PBEsol+U gives CuHg2GaS4 [I-4] (remark: doubtful: the gap is so narrow that the bands may be inverted) a hole effective mass (harmonic mean over directions) of 0.124 m₀. r²SCAN with HSE06 band edges predicts that a native hafnium interstitial in HfOS [#198] (remark: further charges may be stable) has a zero-phonon line (ZPL) for electron capture at q = +3 of 2.02 eV, a reorganization energy for electron capture by the q = +3 defect of 0.40 eV, a PL peak position for radiative electron capture by the +3 charge state of 1.62 eV and a PL band width W(300 K) for electron capture by the +3 state of 0.39 eV. r²SCAN gives Rb2Co2PtS4 [#69] a number of electrons in occupied 3p states per S atom of 4.7 and a DOS-weighted average of E − E_VBM over occupied S 3p states of -4.03 eV. r²SCAN+rVV10 with HSE06 band edges predicts that monoclinic HgCdO2(100) deposited on trigonal SnSe2(0001) has a ΔE_v (film relative to the substrate) of 0.00944 eV and a ΔE_c (film relative to the substrate) of 0.591 eV. r²SCAN+rVV10 predicts that K2ReOCl5 [#62] has a number of electrons in occupied 3p states per Cl atom of 5.5 and a DOS-weighted average of E − E_VBM over occupied Cl 3p states of -3.38 eV. HSE predicts that CuMgF5 [Immm] has a computed E_g^dir of 3.98 eV. PBEsol+DMFT predicts that Mg2ScNi9 [#166] (-1% (0001) biaxial strain) has a highest long-lived on-site d-electron moment in the paramagnetic (PM) phase of 0.153 Bohr magnetons, a largest instantaneous d-shell moment m_inst of 0.996 Bohr magnetons and a m*/m_band of 1.705. r²SCAN+SOC gives WMo3Se2S6 [P-6m2] a band gap E_g including spin-orbit coupling (r2SCAN) of 0.80 eV. r²SCAN predicts that Y2ScRu [#62] has a reflectivity for light of wavelength 450 nm of 53 %, a reflectivity for light of wavelength 550 nm of 51 %, a reflectivity for light of wavelength 633 nm of 51 % and a reflectivity for light of wavelength 650 nm of 51 %. r²SCAN gives Cu9Zn7Ga2 [#162] an atomic volume of 12.6 Å³/atom. r²SCAN predicts that Ag11Mg11Fe3AlO3F39 [P1] has a computed band gap of 0.64 eV. r²SCAN+U gives Ba3MnNb2O9 [P-3m1] an average self-force constant of Ba of 100 N/m, an average self-force constant of Mn of 132 N/m, an average self-force constant of Nb of 458 N/m and an average self-force constant of O of 166 N/m.